r²SCAN+U+rVV10 predicts that tetragonal Au1 Br4 Fe1 in #112 has a formation energy relative to the convex hull of 130 meV/atom, a ρ of 5.22 g/cc and a ΔE$_f$ with SOC of -0.352 eV/atom.
r²SCAN gives Rh2Ir3Cu in C2/c an optical reflectivity R at 450 nm of 73 %, an optical reflectivity R at 550 nm of 77 %, an optical reflectivity R at 633 nm of 79 % and an optical reflectivity R at 650 nm of 79 %.
r²SCAN+rVV10 with HSE06 band edges gives O on Se's site in GaSe2 in P1 (site 1a at 0.84 0.42 0.97) an unpaired electron number in the q = 0 state of 0.00 and an unpaired electron number in the q = -1 state of 1.
r²SCAN with HSE06 band edges predicts that the point defect V$_{B}$ in orthorhombic B1 F1 Mg2 O3 in #62 (in the growth regime where the defect forms most readily) has a ΔE$_f$(q = +2) with the Fermi energy at the VBM of 1.78 eV, a ΔE$_f$(q = +1) with the Fermi energy at the VBM of 2.15 eV, a ΔE$_f$(q = 0) with the Fermi energy at the VBM of 4.85 eV, a ΔE$_f$(q = -1) with the Fermi energy at the VBM of 7.24 eV, a ΔE$_f$(q = -2) with the Fermi energy at the VBM of 10.48 eV and a ΔE$_f$(q = -3) with the Fermi energy at the VBM of 14.76 eV.